DFT results

| formula | space group | functional | remark | result | experimental value |
|---|---|---|---|---|---|
| Cr2MgTe4 | Fd-3m | r2SCAN+rVV10 and HSE06 | - | electronic part of the relative permittivity (εel) 10.2; ionic permittivity 1.60; real part of the refractive index 3.19; birefringence δ 0.000; below-bandgap Fresnel reflectance 0.273; electronic polarizability αe 34.8 Å³ per formula unit | - |
| SnCa3F2 | Cmcm | hybrid DFT (HSE06) | - | electronic part of the relative permittivity (εel) 8.93; real part of the refractive index 2.99; birefringence δ 0.597; below-bandgap Fresnel reflectance 0.249; electronic polarizability αe 23.8 Å³ per formula unit | - |
| Cu2CsBr3 | Cmcm | r2SCAN and r2SCAN+rVV10 | has imaginary modes | electronic part of the relative permittivity (εel) 3.67; real part of the refractive index 1.92; birefringence δ 0.073; below-bandgap Fresnel reflectance 0.099; electronic polarizability αe 18.8 Å³ per formula unit; wavenumber of the highest-lying longitudinal polar phonon 194 cm-1 | - |
| Ag2TeO3 | P21/c | hybrid DFT (HSE06) | - | electronic part of the relative permittivity (εel) 4.73; real part of the refractive index 2.17; birefringence δ 0.075; below-bandgap Fresnel reflectance 0.137; electronic polarizability αe 12.1 Å³ per formula unit | - |
| Ga3AsS3 | Cm | hybrid DFT (HSE06) | - | electronic part of the relative permittivity (εel) 6.25; real part of the refractive index 2.50; birefringence δ 0.094; below-bandgap Fresnel reflectance 0.184; electronic polarizability αe 24.0 Å³ per formula unit | - |
| cubic Lu2Ge2O7 | - | hybrid DFT (HSE06) | - | electronic part of the relative permittivity (εel) 3.88; real part of the refractive index 1.97; birefringence δ 0.000; below-bandgap Fresnel reflectance 0.107; electronic polarizability αe 13.8 Å³ per formula unit | - |
| MnSrN2 | P21/c | r2SCAN+U and HSE06 | - | electronic part of the relative permittivity (εel) 9.43; ionic permittivity 10.7; real part of the refractive index 3.07; birefringence δ 1.019; below-bandgap Fresnel reflectance 0.259; electronic polarizability αe 10.4 Å³ per formula unit | - |
| 2H-CoBaO3 | - | hybrid DFT (HSE06) | - | electronic part of the relative permittivity (εel) 5.17; real part of the refractive index 2.27; birefringence δ 0.684; below-bandgap Fresnel reflectance 0.151; electronic polarizability αe 9.19 Å³ per formula unit | - |
| double perovskite BiNdSr2O6 | - | DFT (r2SCAN) | - | electronic part of the relative permittivity (εel) 4.26; ionic permittivity 16.0; real part of the refractive index 2.07; birefringence δ 0.025; below-bandgap Fresnel reflectance 0.121; electronic polarizability αe 19.4 Å³ per formula unit | - |
| V2ZrCaO8 | I-4m2 | hybrid DFT (HSE06) | - | electronic part of the relative permittivity (εel) 4.13; real part of the refractive index 2.03; birefringence δ 0.209; below-bandgap Fresnel reflectance 0.116; electronic polarizability αe 18.4 Å³ per formula unit | - |
| InGe2NbO8 | I-4m2 | hybrid DFT (HSE06) | - | electronic part of the relative permittivity (εel) 4.26; real part of the refractive index 2.06; birefringence δ 0.117; below-bandgap Fresnel reflectance 0.121; electronic polarizability αe 17.1 Å³ per formula unit | - |
| VBiO4 | Cmcm | hybrid DFT (HSE06) | - | electronic part of the relative permittivity (εel) 4.51; real part of the refractive index 2.12; birefringence δ 0.044; below-bandgap Fresnel reflectance 0.130; electronic polarizability αe 12.4 Å³ per formula unit | VBiO4 (phase not stated): refractive index 2.45 (single crystal, at 670 nm, mean refractive index) |
| YCd4O10B3 | Cm | hybrid DFT (HSE06) | - | electronic part of the relative permittivity (εel) 3.39; real part of the refractive index 1.84; birefringence δ 0.069; below-bandgap Fresnel reflectance 0.088; electronic polarizability αe 22.7 Å³ per formula unit | - |
| Na2AgF4 | P21/c | hybrid DFT (HSE06) | - | electronic part of the relative permittivity (εel) 2.27; real part of the refractive index 1.51; birefringence δ 0.126; below-bandgap Fresnel reflectance 0.041; electronic polarizability αe 6.74 Å³ per formula unit | - |
| TaInBa2O6 | Fm-3m | hybrid DFT (HSE06) | - | electronic part of the relative permittivity (εel) 4.15; real part of the refractive index 2.04; birefringence δ 0.000; below-bandgap Fresnel reflectance 0.117; electronic polarizability αe 17.5 Å³ per formula unit | - |
| MgP4O11 | P21/c | hybrid DFT (HSE06) | - | electronic part of the relative permittivity (εel) 2.31; real part of the refractive index 1.52; birefringence δ 0.032; below-bandgap Fresnel reflectance 0.042; electronic polarizability αe 15.1 Å³ per formula unit | - |